First-principles data

spinel CdSc2Se4 was studied in r²SCAN with spin–orbit coupling, where its Δ_SO equals 0.42 eV, its valence-band spin splitting equals 0.00 meV, its VB spin-splitting coefficient α equals 0.00 eV Å, its conduction-band spin splitting Δ_c equals 0.00 meV and its spin-splitting parameter α of the conduction band equals 0.00 eV Å.